Task: estimate the r2SCAN meta-GGA result for the (110) tetragonal tungsten bronze Nb5Ba3O15 surface (terminated by half a layer of Ba, with O beneath).
Answer: tensile surface stress averaged over directions 0.0 N/m

Task: estimate the r2SCAN meta-GGA result for Ca3SbO6 (C2/m, No. 12).
Answer: states at Fermi level with spin-orbit coupling 0.16 per eV per atom

Q: What does r2SCAN + SOC give for electrons in BaAlTaO5 (C2/c)?
A: The Seebeck coefficient at 300 K (doping 1e+18 per cm³) is -720 μV/K, the Seebeck coefficient at 300 K (doping 1e+19 per cm³) is -522 μV/K, the Seebeck coefficient at 300 K (doping 1e+20 per cm³) is -323 μV/K and the Seebeck coefficient at 300 K (doping 1e+21 per cm³) is -125 μV/K.

Task: estimate the r2SCAN meta-GGA result for Ta3MnS6 (P6_322, No. 182).
Answer: elastic constant (C11) 217 GPa, elastic constant (C12) 60.2 GPa, elastic constant (C13) 30.3 GPa, elastic constant (C33) 104 GPa and elastic constant (C44) 38.6 GPa